Calculated properties

We ran DFT-HSE06 on the (N<sub>i</sub> + Si<sub>Al</sub>) complex in w-aluminum nitride and found that its total magnetic moment in charge state +2 is 2 μ_B, its total magnetic moment in charge state +1 is 1 μ_B and its total magnetic moment in charge state 0 is 0 μ_B.
We ran DFT-HSE06 on the (Li<sub>i</sub> + V<sub>Si</sub>) complex in α-quartz silica (remark: the host may rearrange around v_Si–Li_i(+1)) and found that its total magnetic moment in charge state +1 is 2 μ_B.
When the (V<sub>Ga</sub> + Al<sub>Ga</sub>) complex in wurtzite gallium nitride (#186) is calculated with DFT-HSE06, the total magnetic moment in charge state -1 is 2 μ_B, the total magnetic moment in charge state -2 is 1 μ_B and the total magnetic moment in charge state -3 is 0 μ_B.